formula; space group; theory; remark; total magnetic moment per formula unit [μB]
Na6TlN21; R-3, no. 148; r2SCAN+rVV10; -; 0.00
Ba7InV16O64Se8; Pmn21, no. 31; r²SCAN; the magnetic order is undecided; 1.00